Crystal; Space group; Functional; Result
F5OV2; P1; r2SCAN+U; maximum sphere-projected spin moment 1.45 Bohr magnetons
indium antimonate (InSbO4); P2_1/c; DFT-r2SCAN; "average Bader charge of In 2.05 e; average Bader charge of Sb 3.10 e; average Bader charge of O -1.29 e"